formula	space group	case	theory	remark	E_form [eV/atom]
TiAgZn4	P6/mmm	-	r2SCAN	-	-0.12
Al1 Au2 Pd3	Cmmm	-	r2SCAN-L	doubtful: it includes the strain energy of another functional's geometry	-0.43
Fe2 Ga1 La2	Immm	-	r2SCAN	-	-0.08
Ga9 Ru5 Y2	I4/mmm	-	r2SCAN	-	-0.57
Mo1 Pt2	Immm	-	r2SCAN	-	-0.39
In4 V5	I4/mmm	-	optB88-vdW	doubtful: it includes the strain energy of another functional's geometry	0.28
MoS1.257Se0.743	R3m	random alloy	r2SCAN+rVV10	-	-0.90
Hf4 Li1 Te8	C2/m	-	r2SCAN	-	-1.02
Cd4Te3Se	Pmm2	-	r2SCAN+rVV10	-	-0.56
mercury ferrite (HgFe₂O₄)	Fd3̄m	-	r2SCAN+U	-	-1.29
TaW3Se5Te3	P3m1	-	HSE06	doubtful: it includes the strain energy of another functional's geometry	-0.22
Mo1 Nb2 Si2	P4/mbm	-	r2SCAN	-	-0.59
Sc4Zr2In2ON	I4/mmm	-	r2SCAN	-	-1.35
As2 Ir2 La1 Y1	Imm2	superlattice with 1/1 periodicity	SCAN	doubtful: it includes the strain energy of another functional's geometry	-1.15
Au2 F3 Ta1	P1	-	r2SCAN	-	-2.05
Ba1 Cs2 Pb2 S4	C2/m	-	r2SCAN+rVV10	-	-1.29
Mn2RuSi	F-43m	-	r2SCAN	-	-0.37
Co1 Nb1 Pd1	Imm2	-	AM05	doubtful: it includes the strain energy of another functional's geometry	-0.17
Ga1 Ni1 Zn1	P4₂/mmc	-	TM	-	-0.26
SrSn2O5	P212121	-	r2SCAN	-	-2.19
Au1 Ge3 Pd4 Sr2	P4̄m2	-	r2SCAN	-	-0.67
Re1 Si1 Ta1	P6̄2m	-	TPSS	-	-0.51
C₄H₁₄B₅NO₁₁	P1̄	-	r2SCAN+rVV10	-	-1.28
Mg2HgTe3	Cc	-	r2SCAN	-	-0.76
Sc2SbS	R-3m	-	r2SCAN+rVV10	-	-1.58
Co1 Cu1 Ni1 S4 Sn1	P2₁/c	-	r2SCAN+rVV10	-	-0.41
Li2 Mg1 Se4 Si1	I4̄2m	-	SCAN	-	-1.10
C1 Si1 Ti1 V1	P6̄m2	-	r2SCAN	-	-0.71
Ag1 Br6 Rb1 Zr1	P3̄1c	-	r2SCAN+rVV10	-	-1.41
Al2SnTe	I-42d	-	WC	-	-0.08
Ag2 In1 La4 Rh1	R3̄m	-	r2SCAN	-	-0.50
Cs2UO2(NO3)4	P21/c	-	r2SCAN+rVV10	-	-1.29